Calculated properties

With LDA (VWN), we obtain for cubic NpAl3 [Pm-3m] (+4.5% [110] uniaxial strain, lateral dimensions fixed) (remark: not the ground state) a net magnetic moment of 0.97 μB per atom.
With r2SCAN meta-GGA, we obtain for tetragonal Mg4InSn5 [P4/mmm] a wavelength (dip in reflectance) of 650 nm and a reflectance (dip in reflectance) of 76 %.
Calculations on cubic HgSe [Pm-3n] with r2SCAN+rVV10 yield a states at the Fermi level of 0.006 per eV per atom.
Calculations on cubic La3NiCl3 [I4_132] with r2SCAN+rVV10 yield a volume of 28.6 Å³ per atom.
Calculations on monoclinic Ti2NbSiGe5 [C2] (under an applied pressure of 8 GPa) with r2SCAN meta-GGA yield a density of states within about 0.2 eV of the Fermi level of 0.295 states/eV per atom.
Calculations on V8Ga2C3N3 [P-3m1] with r2SCAN meta-GGA yield a states at the Fermi level per eV per atom of its element (V 3d) of 0.84, a states at the Fermi level per eV per atom of its element (Ga 4s) of 0.008, a states at the Fermi level per eV per atom of its element (Ga 4p) of 0.078, a states at the Fermi level per eV per atom of its element (C 2p) of 0.027 and a states at the Fermi level per eV per atom of its element (N 2p) of 0.15.
With TM, we obtain for FrKAlAgCl6 [F-43m] a median energy of the optical transitions of 9.374 eV.
With r2SCAN with HSE06 band edges, we obtain for an Y3Ge5/InGaP2 (110) Schottky contact (remark: this method failed a lab check: a barrier's change between two contacts on one III–V crystal; this method failed a lab check: a barrier's change between two nitrides or other such compounds on Si or Ge) an electron barrier of 0.53 eV and a hole barrier of 1.20 eV.